Computed values

Li2(OH)F in I4mm by r²SCAN+rVV10 -> total spin moment 0.00 μB/formula unit